First-principles data

- KGaS2 in C2/c, (001) surface: r2SCAN+rVV10 valence band maximum below the vacuum level 5.6 eV
- open-framework silicon (Si24) in Cmcm, (011) surface plane, terminated by Si over Si and Si, from the bulk band edges: r2SCAN valence band maximum below the vacuum level 4.8 eV [experiment: Si (phase not stated): surface ionisation energy = 5.1 eV (photoemission threshold)]
- Ga₂NAs in R3m, (112̄0) surface plane, slab thickness = 3.6 Å: r2SCAN+rVV10 valence band maximum below the vacuum level 5.7 eV
- Co(C4H6N8)(N3)2 in P-1, (001) surface, ending in N over H, from the bulk band edges: r2SCAN+rVV10 valence band maximum below the vacuum level 5.6 eV
- BiScMoO₆ in P3̄1c, (101̄2) surface plane, terminated by 2 O over O, from the bulk band edges: r2SCAN valence band maximum below the vacuum level 6.3 eV
- ZnInGaSe₄ in I4̄, (100) surface plane, terminated by 2 Se over ZnInGa, from the bulk band edges: r2SCAN+rVV10 valence band maximum below the vacuum level 6.6 eV
- ZnAl₂Se₃S in P1, (001) surface plane, terminated by a half layer of Al over Se, from the bulk band edges: HSE06 valence band maximum below the vacuum level 8.0 eV
- chalcopyrite copper gallium sulfide, (101) surface plane, terminated by S over Ga, S and Ga, from the bulk band edges: HSE06 valence band maximum below the vacuum level 6.0 eV
- lanthanum copper oxysulfide (LaCuOS) in P4/nmm, (102) surface plane, terminated by CuO over LaS, from the bulk band edges: r2SCAN valence band maximum below the vacuum level 3.9 eV
- LuRu₃O₉ in P2₁/m, (010) surface plane, terminated by LuO₂.₅ (out of LuO₃) over 2 O, from the bulk band edges: HSE06 valence band maximum below the vacuum level 6.0 eV
- Ag₂SnTe₂Se in Cmc2₁, (100) surface plane: r2SCAN+rVV10 valence band maximum below the vacuum level 5.1 eV
- nickel orthotitanate (Ni₂TiO₄) in Fd3̄m, (110) surface plane, terminated by a half layer of NiO₂ over NiTiO₂, from the bulk band edges: r2SCAN+U valence band maximum below the vacuum level 6.4 eV
- TiSn₂S₆ in P3̄1m, two-dimensional (2D) nanosheet, thickness of 2 layers: LDA valence band maximum below the vacuum level 6.7 eV
- ZrPtSSe₃ in Pm, two-dimensional (2D) nanosheet, 1L nanosheet: r2SCAN+D3(BJ) (remark: doubtful) valence band maximum below the vacuum level 5.7 eV
- rubidium hexafluorosilicate (Rb₂SiF₆) in Fm3̄m, (111) surface plane, terminated by Rb over 3 F, from the bulk band edges: HSE06 valence band maximum below the vacuum level 9.3 eV
- ordered Mg₀.₅Zn₀.₅SnAs₂ in I4̄, (001) surface plane, terminated by a half layer of As over MgSn, from the bulk band edges: HSE06 valence band maximum below the vacuum level 5.4 eV
- InAl₂NAs₂ in P3m1, (112̄0) surface plane, slab thickness = 9.6 Å: r2SCAN+rVV10 valence band maximum below the vacuum level 5.4 eV
- Y3Sc2InN6 in Cmmm, (010) surface, 14.2 Å film: HSEsol valence band maximum below the vacuum level 4.0 eV
- MnTe2S6 in C2/m, (100) surface, ending in S over Te, from the bulk band edges: r2SCAN+rVV10 valence band maximum below the vacuum level 5.7 eV
- ordered CuGa₀.₅Al₀.₅SeS in C2, (110) surface plane, terminated by Se over Al, from the bulk band edges: HSE06 valence band maximum below the vacuum level 5.9 eV
- LiAuS in Fddd, (111) surface plane, terminated by a half layer of Au over Li, from the bulk band edges: r2SCAN valence band maximum below the vacuum level 5.2 eV
- LuCuO₃ in Pna2₁, (010) surface plane: r2SCAN+U valence band maximum below the vacuum level 5.8 eV
- InGa₃Al₂P₆ in C2, (100) surface plane, slab thickness = 5.9 Å: PBEsol+D3(BJ) valence band maximum below the vacuum level 5.6 eV
- stannite Cu2ZnSiTe4 in I-42m, (110) surface, ending in half a plane of Cu2Te2 over ZnSiTe2, from the bulk band edges: r2SCAN+rVV10 valence band maximum below the vacuum level 4.9 eV
- Y2Si2O7 in P21/m, (001) surface, ending in half a plane of Y over O and 2 O, from the bulk band edges: HSE06 valence band maximum below the vacuum level 6.1 eV
- ordered Mg₀.₂₅Cd₀.₇₅S₀.₅Te₀.₅ in Cm, (010) surface plane, slab thickness = 6.5 Å: r2SCAN valence band maximum below the vacuum level 5.8 eV
- Nd₂NCl₃ in Pbcn, (110) surface plane, terminated by a half layer of Cl over Cl, from the bulk band edges: HSE06 (remark: 4f levels left out) valence band maximum below the vacuum level 6.8 eV
- Pb₂SnSTe₂ in P3m1, (112̄0) surface plane, slab thickness = 6.6 Å: r2SCAN valence band maximum below the vacuum level 4.7 eV
- CdSb₂O₆ in P4₂/mnm, (100) surface plane: r2SCAN valence band maximum below the vacuum level 8.3 eV
- ordered Cs₀.₂K₀.₈H in C2/m, (110) surface plane, slab thickness = 11.5 Å: GAM valence band maximum below the vacuum level 3.3 eV
- Ba₂UO₂(PO₄)₂ in P1̄, (111) surface plane, terminated by 2 O over 4 O, from the bulk band edges: HSE06 valence band maximum below the vacuum level 8.0 eV
- LiCaBi in Pnma, (100) surface, 11.5 Å film: r2SCAN valence band maximum below the vacuum level 3.5 eV